Ga2Sb2Se3Te3 (No. 10) was studied in DFT (LDA), where its cell volume V (10 atoms) equals 256.8 Å³ and its volume per atom equals 25.68 Å³. Within DFT (PBEsol), KSbSe2 (No. 127) is found to have a volume of the unit cell of 221.9 Å³, a number of formula units Z of 2 and a volume per atom of 27.74 Å³. Pd (Fm-3m) was studied in MEAM (force field), where its volume of the unit cell (4 atoms) equals 58.82 Å³. Within DFT (r2SCAN), NaC2O2 (P21/c) is found to have a cell volume V (20 atoms) of 242.2 Å³. Within r2SCAN+rVV10, Al2GaB2P5 (No. 8) is found to have a cell volume V of 330.4 Å³ and a number of formula units Z of 2. Within DFT (LDA), TlO3Cl (No. 160) is found to have a volume of the unit cell (hexagonal axes, 15 atoms) of 230.6 Å³ and a volume per atom of 15.37 Å³. ZrTiN (No. 59) was studied in PET-OMAD-S (machine-learned potential), where its volume of the unit cell (Z = 2) equals 84.83 Å³. CdZn3Se4 (No. 25) was studied in DFT (r2SCAN), where its cell volume V equals 193.1 Å³ and its number of atoms in the cell equals 8. BaPdZn (No. 194) was studied in DFT (LDA), where its conventional cell volume (Z = 2) equals 146.6 Å³ and its volume per atom equals 24.44 Å³. Within SevenNet-l3i5 (machine-learned potential), TiVO4 (Cmmm) is found to have a conventional cell volume of 126.0 Å³ and a number of formula units Z of 2. Sn3Ge5 (Pmm2) was studied in GFN1-xTB (tight binding), where its unit cell volume equals 216.6 Å³ and its number of formula units Z equals 1. CsRbCa2TiTa2O10 (No. 4) was studied in DFT (r2SCAN), where its cell volume equals 481.8 Å³ and its number of formula units Z equals 2. Within SevenNet-l3i5 (machine-learned potential), Cd3Mg2SSe4 (No. 160) is found to have a conventional cell volume (hexagonal axes) of 840.8 Å³ and a number of atoms in the cell of 30. calcium manganite (No. 63) was studied in r2SCAN+U, where its volume of the unit cell (Z = 4) equals 206.4 Å³ and its volume per atom equals 10.32 Å³. Cd2SSe (No. 156) was studied in DFT (r2SCAN), where its cell volume V equals 108.6 Å³ and its number of formula units Z equals 1. Within r2SCAN+rVV10, cubic silver phosphate is found to have a unit-cell volume of 214.2 Å³ and a number of formula units Z of 2.